rhombohedral BaRhCu2 [R-3m] was studied in PET-OMAD-S (machine-learned potential), where its cell volume V (hexagonal axes) equals 251.2 Å³, its number of formula units Z equals 3 and its volume per atom equals 20.93 Å³.
triclinic C12H16Cl2AuN4O2 [P-1] was studied in HSE06+D3(BJ), where its cell volume V (Z = 1) equals 376.4 Å³ and its volume per atom equals 10.17 Å³.